Computed values

| Compound | Symmetry | System | Theory | Remark | Energy of defect formation with the Fermi level at the gap centre [eV] |
|---|---|---|---|---|---|
| rock-salt barium selenide | - | yttrium-on-barium substitution (Y_Ba), in the growth that favours it most | r2SCAN+rVV10 with HSE06 band edges | - | -0.88 |
| Li2CaGeO4 | I-42m | Ca vacancy, in the growth that favours it most | r2SCAN with HSE06 band edges | - | 1.05 |
| monoclinic RuAsSe | P2₁ | iodine-on-selenium substitution (I_Se), site 2a at 0.35 0.88 0.88, in the growth that favours it most | r2SCAN with HSE06 band edges | further charges may be stable | 1.85 |
| rhombohedral In₄CdAs₄Se | R3m | arsenic vacancy defect (Vac_As), site 3a at 0 0 0.05, in the growth that favours it most | r2SCAN+rVV10 with HSE06 band edges | further charges may be stable | 1.51 |